When tetragonal BaRuH8 (barium ruthenium hydride) [I-4m2] is calculated with r²SCAN, the cell volume is 208.6 Å³ and the number of formula units Z is 2. We ran GGA-PBEsol on orthorhombic WMoGeSi3 [Amm2] and found that its unit cell volume is 164.9 Å³ and its number of formula units Z is 2. We ran r2SCAN+rVV10 on Na3Ti8B18 [P-6m2] and found that its unit cell volume is 290.0 Å³, its number of formula units Z is 1 and its volume per atom is 10.00 Å³. We ran PET-MAD-S 1.6 (machine-learned potential) on Mo2Nb3N5 [R-3m] and found that its volume of the unit cell (hexagonal axes, Z = 3) is 316.7 Å³. We ran r²SCAN on trigonal NaTi2O3 (sodium titanium oxide) [P-3m1] and found that its volume of the conventional unit cell (6 atoms) is 62.22 Å³ and its volume per atom is 10.37 Å³. When hexagonal MgHgO2 (magnesium mercury oxide) [P63/mmc] is calculated with LDA, the cell volume V is 102.3 Å³ and the number of formula units Z is 2. When orthorhombic Y2Ag3Zn intermetallic [Fmmm] is calculated with r²SCAN, the unit cell volume is 1029 Å³, the number of formula units Z is 8 and the volume per atom is 21.44 Å³. We ran AM05 on cubic TiFeCoIn intermetallic [F-43m] and found that its conventional cell volume (Z = 4) is 211.5 Å³ and its volume per atom is 13.22 Å³. We ran r2SCANh on tetragonal PtS and found that its unit-cell volume (4 atoms) is 74.24 Å³ and its volume per atom is 18.56 Å³. We ran SevenNet-l3i5 (machine-learned potential) on wurtzite ZnO and found that its unit cell volume (Z = 2) is 49.66 Å³. We ran PET-OMat-S (machine-learned potential) on Ti5WCo4 [P4/mmm] and found that its unit cell volume is 138.1 Å³ and its number of formula units Z is 1. When PdCuAl2 [Fm-3m] is calculated with AM05, the cell volume V (Z = 4) is 215.5 Å³. When η-Hf3N2 [R-3m] is calculated with GGA-PBEsol, the volume of the conventional unit cell (hexagonal axes, 15 atoms) is 204.2 Å³. We ran GGA-PBE on trigonal In3N2As [P3m1] and found that its cell volume (6 atoms) is 121.7 Å³. We ran r2SCAN+rVV10 on La3CuSe6 [P21/m] and found that its unit cell volume (Z = 4) is 1032 Å³. We ran r2SCAN+U on cubic Ac2NiPdO6 (actinium nickel palladium oxide) [Fm-3m] and found that its unit cell volume is 504.8 Å³ and its number of formula units Z is 4. We ran r2SCAN+rVV10 on hexagonal SnO (tin oxide) [P63mc] and found that its volume of the conventional unit cell (4 atoms) is 78.83 Å³ and its volume per atom is 19.71 Å³. When Ga2SbTe4 [I4/m] is calculated with GGA-PBEsol, the unit cell volume is 417.7 Å³ and the number of formula units Z is 2. When rhombohedral LiTcO3 (lithium technetium oxide) [R3c] is calculated with GGA-PBEsol, the unit-cell volume (hexagonal axes, Z = 6) is 292.5 Å³. When rhombohedral NaSCN [R3m] is calculated with HSE, the volume of the unit cell (hexagonal axes, Z = 3) is 246.1 Å³. When FeB-type TiSi [Pnma] is calculated with PET-OMAD-S (machine-learned potential), the unit cell volume is 116.0 Å³, the number of atoms in the cell is 8 and the volume per atom is 14.51 Å³. When orthorhombic ScIr2Sn2 intermetallic [Pmmn] is calculated with r²SCAN, the unit cell volume is 193.1 Å³ and the number of formula units Z is 2. When AuCuIn2Sn4 [P-3m1] is calculated with GGA-PBEsol, the unit cell volume (Z = 1) is 195.2 Å³ and the volume per atom is 24.40 Å³. We ran r2SCAN+rVV10 on AcB2Cl [I4/mmm] and found that its unit cell volume is 290.1 Å³ and its number of atoms in the cell is 16.